First-principles data

La10Al5Br4 [I4/mcm]
functional: r2SCAN+rVV10
energy above the hull (EAH): 0.0 meV per atom
cohesive energy: 4.47 eV per atom
N(EF): 0.50 per eV per atom
band value of the electronic specific heat coefficient: 22.6 mJ/(mol K²)
calculated density: 5.46 g cm⁻³

YMn6As4 [P-6m2]
functional: r²SCAN
energy above the hull (EAH): 59 meV per atom
cohesive energy: 3.75 eV per atom
N(EF): 0.39 per eV per atom
band value of the electronic specific heat coefficient: 10.2 mJ/(mol K²)
calculated density: 6.45 g cm⁻³

FeTi6N4 [Cmcm]
functional: r²SCAN
energy above the hull (EAH): 43 meV per atom
cohesive energy: 6.21 eV per atom
N(EF): 0.44 per eV per atom
band value of the electronic specific heat coefficient: 11.3 mJ/(mol K²)
calculated density: 5.56 g cm⁻³

CrFe12Ge3 [Pm-3m]
functional: r²SCAN
energy above the hull (EAH): 91 meV per atom
cohesive energy: 4.42 eV per atom
N(EF): 0.86 per eV per atom
band value of the electronic specific heat coefficient: 32.3 mJ/(mol K²)
calculated density: 8.19 g cm⁻³

La2PdAu4Ga3 [P-4m2]
functional: r²SCAN
energy above the hull (EAH): 75 meV per atom
cohesive energy: 4.12 eV per atom
N(EF): 0.56 per eV per atom
band value of the electronic specific heat coefficient: 13.1 mJ/(mol K²)
calculated density: 10.95 g cm⁻³
ΔEf with SOC: -0.727 eV per atom

Y4Ru3Rh [Pmmm]
functional: r²SCAN
energy above the hull (EAH): 19 meV per atom
cohesive energy: 5.55 eV per atom
N(EF): 0.56 per eV per atom
band value of the electronic specific heat coefficient: 10.56 mJ/(mol K²)
calculated density: 8.07 g cm⁻³

Ca2AgAl [P4/mmm]
functional: r²SCAN
energy above the hull (EAH): 70 meV per atom
cohesive energy: 2.89 eV per atom
N(EF): 0.60 per eV per atom
band value of the electronic specific heat coefficient: 5.64 mJ/(mol K²)
calculated density: 3.52 g cm⁻³

Sc2Rh5ZnB2 [P4/mbm]
functional: r²SCAN
energy above the hull (EAH): 0.0 meV per atom
cohesive energy: 5.80 eV per atom
N(EF): 0.45 per eV per atom
band value of the electronic specific heat coefficient: 10.5 mJ/(mol K²)
calculated density: 8.78 g cm⁻³

RhPt6Zn [P4/mmm]
functional: r²SCAN
energy above the hull (EAH): 21 meV per atom
cohesive energy: 5.31 eV per atom
N(EF): 1.12 per eV per atom
band value of the electronic specific heat coefficient: 21.12 mJ/(mol K²)
calculated density: 18.65 g cm⁻³
ΔEf with SOC: -0.174 eV per atom

LaRhGa4 [Cmcm]
functional: r²SCAN
energy above the hull (EAH): 44 meV per atom
cohesive energy: 4.15 eV per atom
N(EF): 0.30 per eV per atom
band value of the electronic specific heat coefficient: 4.20 mJ/(mol K²)
calculated density: 7.56 g cm⁻³

CaCuMnSe3 [P21/m]
functional: r²SCAN
energy above the hull (EAH): 85 meV per atom
cohesive energy: 3.87 eV per atom
N(EF): 0.50 per eV per atom
band value of the electronic specific heat coefficient: 7.08 mJ/(mol K²)
calculated density: 5.15 g cm⁻³

Zr2MoGe2 [P4/mbm]
functional: r²SCAN
energy above the hull (EAH): 14 meV per atom
cohesive energy: 5.69 eV per atom
N(EF): 0.30 per eV per atom
band value of the electronic specific heat coefficient: 3.55 mJ/(mol K²)
calculated density: 7.88 g cm⁻³

La6AuIn5 [Immm]
functional: r²SCAN
energy above the hull (EAH): 52 meV per atom
cohesive energy: 3.90 eV per atom
N(EF): 0.82 per eV per atom
band value of the electronic specific heat coefficient: 23.3 mJ/(mol K²)
calculated density: 7.30 g cm⁻³
ΔEf with SOC: -0.653 eV per atom

Ta5Cu4Ge4 [I4/m]
functional: r²SCAN
energy above the hull (EAH): 0.0 meV per atom
cohesive energy: 5.73 eV per atom
N(EF): 0.26 per eV per atom
band value of the electronic specific heat coefficient: 7.9 mJ/(mol K²)
calculated density: 12.5 g cm⁻³
ΔEf with SOC: -0.285 eV per atom

La3MgIn2 [P4/mmm]
functional: r²SCAN
energy above the hull (EAH): 51 meV per atom
cohesive energy: 3.52 eV per atom
N(EF): 0.74 per eV per atom
band value of the electronic specific heat coefficient: 10.38 mJ/(mol K²)
calculated density: 5.92 g cm⁻³

V4NiAuC2 [P-6m2]
functional: r²SCAN
energy above the hull (EAH): 83 meV per atom
cohesive energy: 5.63 eV per atom
N(EF): 0.61 per eV per atom
band value of the electronic specific heat coefficient: 11.52 mJ/(mol K²)
calculated density: 8.66 g cm⁻³
ΔEf with SOC: -0.390 eV per atom